Simulation summary

tetragonal ordered Cd0.5Zn0.5PbAs2 (space group I-4)
functional: r2SCAN+SOC
density of states within about 0.2 eV of the Fermi energy: 0.038 states/eV per atom

ZrMoSi2 (space group P21/m), on the lattice of ZrTiSi2
functional: DFT-PBEsol
density of states within about 0.2 eV of the Fermi energy: 0.708 states/eV per atom

tetragonal SnBeAg2S4 (space group I-4), tin vacancy, in the growth regime where the defect forms most readily
functional: r2SCAN with HSE06 band edges
remark: further charges may be stable
energy of defect formation with the Fermi level at the gap centre: 2.68 eV

tetragonal RuTa3 (space group P4/mmm)
functional: DFT (LDA)
average volume per atom: 16.0 Å^3/atom

Cr5Ta (space group P6/mmm)
functional: PET-OMat-S (machine-learned potential)
lowest zone-center optical phonon frequency (negative if imaginary): 90.71 cm^-1

BaIr2Ge2 (space group Fddd)
functional: DFT-r2SCAN
intensity reflection coefficient at 450 nm: 38 %
intensity reflection coefficient at 550 nm: 40 %
intensity reflection coefficient at 633 nm: 36 %
intensity reflection coefficient at 650 nm: 36 %

orthorhombic VMnCuO4 (space group Cmcm)
functional: r2SCAN+U
V_zz at the Cu nucleus: -6.46 ×10²¹ V/m²
EFG asymmetry (Cu): 0.77
magnitude of the Cu quadrupole coupling constant: 34.4 MHz
highest nuclear quadrupole resonance frequency of copper: 18.8 MHz
V_zz at the Mn nucleus: -0.57 ×10²¹ V/m²
EFG asymmetry (Mn): 0.04

orthorhombic Cu2RhCa2 (space group Immm)
functional: DFT-r2SCAN
stiffness coefficient c11: 137 GPa
stiffness coefficient c12: 75.7 GPa
stiffness coefficient c13: 32.3 GPa
stiffness coefficient c22: 123 GPa
stiffness coefficient c23: 38.4 GPa
stiffness coefficient c33: 97.7 GPa